DFT results

formula & symmetry & system & theory & remark & result \\
\hline
monoclinic NaFe3(SO4)2(OH)6 & C2, #5 & - & r2SCAN+U & - & C_V at 50 K 65 J/(mol K); C_V at 100 K 159 J/(mol K); C_V at 200 K 296 J/(mol K); C_V at 298 K 387 J/(mol K); C_V at 600 K 517 J/(mol K); C_V at 1000 K 572 J/(mol K) \\
cubic Zr6Rh7Al16 & Fm-3m, #225 & temperature: melting, phases: both & ab initio molecular dynamics (r2SCAN, at a learned potential's melting point) & - & enthalpy of fusion from ab initio molecular dynamics 1003 kJ/mol; DFT-MD solid-to-liquid volume change at T_m 8.8 %; AIMD liquid density at the calculated melting point 5.29 g/cc; mean atomic D_liq at the calculated T_m (ab initio MD) 2.3 10⁻⁵ cm²/s; electronic density of states at the Fermi energy, N(E_F), in the molten state at the predicted melting temperature (ab initio MD) 0.55 per eV and atom; AIMD crystal volume at the calculated melting temperature 16.89 Å³/atom \\
hexagonal La6GaSb2 & P-62m, #189 & - & r2SCAN+rVV10 & - & distance to the convex hull 1 meV per atom; cohesive energy (E_coh) 4.67 eV atom⁻¹; D(E_F) 0.52 per eV per atom; unenhanced Sommerfeld coefficient γ 11.07 mJ/(mol K²); ρ 6.44 g/cc; ΔH_f (incl. SOC) -0.896 eV atom⁻¹ \\
orthorhombic CaIrGa3Al & Pmma, #51 & - & r²SCAN & - & distance to the convex hull 59 meV per atom; cohesive energy (E_coh) 4.17 eV atom⁻¹; D(E_F) 0.21 per eV per atom; unenhanced Sommerfeld coefficient γ 3.00 mJ/(mol K²); ρ 7.13 g/cc; ΔH_f (incl. SOC) -0.606 eV atom⁻¹ \\
rhombohedral VTaC2 & R-3m, #166 & - & PBEsol+DMFT & - & electronic specific heat coefficient 4.392 mJ/(mol K²) \\
Y5Pd4Si6 & Immm & - & r²SCAN & - & distance to the convex hull 0.0 meV per atom; cohesive energy (E_coh) 5.35 eV atom⁻¹; D(E_F) 0.25 per eV per atom; unenhanced Sommerfeld coefficient γ 8.8 mJ/(mol K²); ρ 6.11 g/cc \\
Ni15Zn4Ga & P4/mmm & - & r²SCAN & - & distance to the convex hull 18 meV per atom; cohesive energy (E_coh) 4.06 eV atom⁻¹; D(E_F) 0.63 per eV per atom; unenhanced Sommerfeld coefficient γ 29.6 mJ/(mol K²); ρ 9.12 g/cc \\
glassy Al26.5Hf6.3Zr6.3Y2.9O34.7N23.2 & - & - & r2SCAN+rVV10 & a learned potential made the glass & S_vib at T = 300 K 1.90 k_B per atom; energy of zero-point motion 82.2 meV per atom \\
Sc4CuC2Sb & P-6m2 & - & r²SCAN & - & distance to the convex hull 114 meV per atom; cohesive energy (E_coh) 5.33 eV atom⁻¹; D(E_F) 0.35 per eV per atom; unenhanced Sommerfeld coefficient γ 6.56 mJ/(mol K²); ρ 4.76 g/cc; ΔH_f (incl. SOC) -0.604 eV atom⁻¹ \\
monoclinic Hf2Ni2Zn3 & C2/m, #12 & - & PBEsol+DMFT & - & electronic specific heat coefficient 11.186 mJ/(mol K²) \\
rhombohedral RuCo3Ni3 & R3m, #160 & ε_biax = +0.75% in the (0001) plane & PBEsol+DMFT & - & electronic specific heat coefficient 97.02 mJ/(mol K²) \\
La8CoIr2 & C2/m & - & r²SCAN & - & distance to the convex hull 55 meV per atom; cohesive energy (E_coh) 4.94 eV atom⁻¹; D(E_F) 0.80 per eV per atom; unenhanced Sommerfeld coefficient γ 20.8 mJ/(mol K²); ρ 7.15 g/cc; ΔH_f (incl. SOC) -0.342 eV atom⁻¹ \\
AlZr2Ti & P4/mmm & - & PBEsol+DMFT & - & electronic specific heat coefficient 11.700 mJ/(mol K²) \\
monoclinic La4RhTe3 & P2/c, #13 & - & r2SCAN+rVV10 & - & distance to the convex hull 31 meV per atom; cohesive energy (E_coh) 5.33 eV atom⁻¹; D(E_F) 0.58 per eV per atom; unenhanced Sommerfeld coefficient γ 10.88 mJ/(mol K²); ρ 6.62 g/cc; ΔH_f (incl. SOC) -1.540 eV atom⁻¹ \\
cubic Cr4Al13Si4 & F-43m, #216 & - & r²SCAN & - & vibrational entropy S_vib at T = 50 K 15 J/(mol K); vibrational entropy S_vib at T = 100 K 92 J/(mol K); vibrational entropy S_vib at T = 200 K 298 J/(mol K); vibrational entropy S_vib at T = 298 K 464 J/(mol K); vibrational entropy S_vib at T = 600 K 802 J/(mol K); vibrational entropy S_vib at T = 1000 K 1063 J/(mol K) \\
cubic TiMo2Ir & F-43m, #216 & - & PBEsol+DMFT & - & electronic specific heat coefficient 7.532 mJ/(mol K²) \\
trigonal SnVSe2Te2 & P3m1, #156 & - & PBEsol+DMFT & - & electronic specific heat coefficient 23.610 mJ/(mol K²) \\
Sc5NiTe2 & Pbam & - & r²SCAN & - & distance to the convex hull 80 meV per atom; cohesive energy (E_coh) 4.41 eV atom⁻¹; D(E_F) 0.83 per eV per atom; unenhanced Sommerfeld coefficient γ 15.68 mJ/(mol K²); ρ 5.09 g/cc; ΔH_f (incl. SOC) -0.740 eV atom⁻¹ \\
orthorhombic ZrMoCrN3 & Imm2, #44 & - & PBEsol+DMFT & - & electronic specific heat coefficient 12.072 mJ/(mol K²) \\
monoclinic BaAu2Al2 & C2/c, #15 & - & r²SCAN & - & distance to the convex hull 0.0 meV per atom; cohesive energy (E_coh) 3.90 eV atom⁻¹; D(E_F) 0.36 per eV per atom; unenhanced Sommerfeld coefficient γ 4.20 mJ/(mol K²); ρ 7.83 g/cc; ΔH_f (incl. SOC) -0.717 eV atom⁻¹ \\
Ti6NiSb2 & P-62m & - & r²SCAN & - & distance to the convex hull 0.0 meV per atom; cohesive energy (E_coh) 4.69 eV atom⁻¹; D(E_F) 0.65 per eV per atom; unenhanced Sommerfeld coefficient γ 13.68 mJ/(mol K²); ρ 6.23 g/cc; ΔH_f (incl. SOC) -0.485 eV atom⁻¹ \\
cubic HfPtSi & F-43m, #216 & - & r²SCAN & - & softest optical mode frequency at q = 0 (negative if unstable) 183.5 cm-1; coefficient of linear expansion at 300 K averaged over the three principal axes 6.133 ×10⁻⁶ K⁻¹; Grüneisen parameter at 300 K 1.581; isobaric heat capacity C_p at T = 300 K 69.81 J/(mol K); S at 298.15 K 93.87 J/(mol K) \\
Ni8Si2P & C2/m & - & r²SCAN & - & distance to the convex hull 40 meV per atom; cohesive energy (E_coh) 4.98 eV atom⁻¹; D(E_F) 0.37 per eV per atom; unenhanced Sommerfeld coefficient γ 9.6 mJ/(mol K²); ρ 7.77 g/cc \\
tetragonal SrMgPtGe2 & I-4m2, #119 & - & r²SCAN & - & distance to the convex hull 42 meV per atom; cohesive energy (E_coh) 4.09 eV atom⁻¹; D(E_F) 0.29 per eV per atom; unenhanced Sommerfeld coefficient γ 3.40 mJ/(mol K²); ρ 7.33 g/cc; ΔH_f (incl. SOC) -0.690 eV atom⁻¹ \\
orthorhombic Ca3Au2Ga9 & Immm, #71 & - & r²SCAN & - & distance to the convex hull 43 meV per atom; cohesive energy (E_coh) 3.26 eV atom⁻¹; D(E_F) 0.23 per eV per atom; unenhanced Sommerfeld coefficient γ 7.7 mJ/(mol K²); ρ 7.08 g/cc; ΔH_f (incl. SOC) -0.504 eV atom⁻¹ \\
trigonal Zr2RuVN4 & P3m1, #156 & - & PBEsol+DMFT & - & electronic specific heat coefficient 18.840 mJ/(mol K²) \\
orthorhombic Ir2ZrSi & Cmcm, #63 & - & r²SCAN & - & distance to the convex hull 35 meV per atom; cohesive energy (E_coh) 7.16 eV atom⁻¹; D(E_F) 0.56 per eV per atom; unenhanced Sommerfeld coefficient γ 5.24 mJ/(mol K²); ρ 13.48 g/cc; ΔH_f (incl. SOC) -0.998 eV atom⁻¹ \\
BiZr2Se6 & C2/m & - & r2SCAN+rVV10 & - & distance to the convex hull 100 meV per atom; cohesive energy (E_coh) 4.50 eV atom⁻¹; D(E_F) 0.29 per eV per atom; unenhanced Sommerfeld coefficient γ 6.21 mJ/(mol K²); ρ 5.94 g/cc; ΔH_f (incl. SOC) -1.054 eV atom⁻¹ \\
tetragonal SrPd2SiP & I4mm, #107 & - & r²SCAN & - & distance to the convex hull 63 meV per atom; cohesive energy (E_coh) 4.48 eV atom⁻¹; D(E_F) 0.41 per eV per atom; unenhanced Sommerfeld coefficient γ 4.80 mJ/(mol K²); ρ 6.65 g/cc \\
orthorhombic ordered LaAs0.2P0.8 & Immm, #71 & - & r2SCAN+rVV10 & - & distance to the convex hull 2 meV per atom; cohesive energy (E_coh) 5.66 eV atom⁻¹; D(E_F) 0.018 per eV per atom; unenhanced Sommerfeld coefficient γ 0.08 mJ/(mol K²); ρ 5.29 g/cc \\
Ca2AgSb2 & C2/m & - & r2SCAN+rVV10 & - & distance to the convex hull 100 meV per atom; cohesive energy (E_coh) 3.46 eV atom⁻¹; D(E_F) 0.08 per eV per atom; unenhanced Sommerfeld coefficient γ 1.00 mJ/(mol K²); ρ 5.31 g/cc; ΔH_f (incl. SOC) -0.819 eV atom⁻¹ \\
hexagonal SrZnIn & P63/mmc, #194 & - & r²SCAN & - & distance to the convex hull 30 meV per atom; cohesive energy (E_coh) 2.31 eV atom⁻¹; D(E_F) 0.51 per eV per atom; unenhanced Sommerfeld coefficient γ 3.63 mJ/(mol K²); ρ 5.38 g/cc \\